ScGaN2 in Pna21, no. 33 by PBE → unit cell volume 209.0 Å³, number of formula units Z 4
Hg2S in Pnma, no. 62 by r²SCAN+rVV10 → volume of the conventional unit cell (Z = 4) 305.9 Å³, volume per atom 25.49 Å³
rocksalt RbI by PBE → volume of the unit cell (8 atoms) 420.0 Å³
Ba2BeN2 in I4/mmm by LAK → unit cell volume 210.4 Å³, number of atoms in the cell 10
Ag2CdSiS4 in Pc by r²SCAN+rVV10 → cell volume V (16 atoms) 351.2 Å³, volume per atom 21.95 Å³
beta-cristobalite SiO2 in I-42d, no. 122 by PET-MAD-S 1.6 (machine-learned potential) → unit cell volume (12 atoms) 179.7 Å³
Pb2SnTiS6 in Pmm2, no. 25 by PBE → cell volume 265.8 Å³, number of formula units Z 1, volume per atom 26.58 Å³
LiReO2F4 in P-421m, no. 113 by r²SCAN+rVV10 → volume of the conventional unit cell (16 atoms) 189.0 Å³, volume per atom 11.81 Å³
Pb4Te3S in Cmmm, no. 65 by PET-MAD-S 1.6 (machine-learned potential) → unit cell volume 994.8 Å³, number of formula units Z 4, volume per atom 31.09 Å³
SrCo2Re2O7 in R32, no. 155 by PBE+U → conventional cell volume (hexagonal axes, Z = 3) 711.0 Å³
LiCa in Pm-3m, no. 221 by PBEsol → conventional cell volume (2 atoms) 61.22 Å³, volume per atom 30.61 Å³
Y2Ga2Sn in P4/mbm, no. 127 by r2SCAN → unit cell volume 228.4 Å³, number of atoms in the cell 10
Sr2CaAg3Sn4 in P-4m2 by r2SCAN → volume of the conventional unit cell (10 atoms) 273.6 Å³, volume per atom 27.36 Å³
fcc Cu by PBEsol → unit-cell volume (4 atoms) 45.39 Å³, volume per atom 11.35 Å³
Np2F9 in P422, no. 89 by r2SCAN → unit cell volume (11 atoms) 131.6 Å³
MgZnSn2O6 in R3 by PBE → unit cell volume (hexagonal axes) 362.1 Å³, number of formula units Z 3
Li2Co3O6 in C2/m, no. 12 by r²SCAN+U → unit cell volume (Z = 2) 192.7 Å³, volume per atom 8.760 Å³
cubic CsPbF3 in Pm-3m, no. 221 by PBE → volume of the unit cell (5 atoms) 118.1 Å³
LaFeCu4Sn in Pnma, no. 62 by PBE → cell volume 467.3 Å³, number of formula units Z 4, volume per atom 16.69 Å³
TiAl3Co2Cu4 in Amm2 by r2SCAN → cell volume V 244.7 Å³, number of formula units Z 2, volume per atom 12.24 Å³
PdCuSn2 in Pnnm, no. 58 by PBE → conventional cell volume 164.3 Å³, number of formula units Z 2
Zn5Sn3Se8 in R-3m, no. 166 by PET-OMat-S (machine-learned potential) → unit cell volume (hexagonal axes, 48 atoms) 1077 Å³
Ge3CoAs3 in P21, no. 4 by PBE → unit cell volume (28 atoms) 533.1 Å³
Y4MgIn3 in I4/mmm, no. 139 by r2SCAN → cell volume (16 atoms) 424.6 Å³
PdCo2 in P-3m1, no. 164 by PET-OMat-S (machine-learned potential) → conventional cell volume 37.68 Å³, number of formula units Z 1
Y2C electride by r²SCAN+rVV10 → cell volume (hexagonal axes, Z = 3) 206.5 Å³
RuB2 in Pmmn, no. 59 by r2SCAN → volume of the conventional unit cell (6 atoms) 53.87 Å³
TaRh4Al5 in P4/mmm, no. 123 by r2SCAN → volume of the unit cell (Z = 1) 138.7 Å³
O3-NaVO2 by PBEsol (remark: not the ground state) → volume of the unit cell (hexagonal axes) 122.4 Å³, number of atoms in the cell 12
Ti2N in P-3m1, no. 164 by PBEsol → cell volume V (3 atoms) 36.27 Å³
Li2NiTiO4 in Imma, no. 74 by r2SCAN → cell volume V (32 atoms) 280.6 Å³
Cd2Zn3S2Te3 in R3m by HSE06 → unit-cell volume (hexagonal axes) 826.9 Å³, number of atoms in the cell 30, volume per atom 27.56 Å³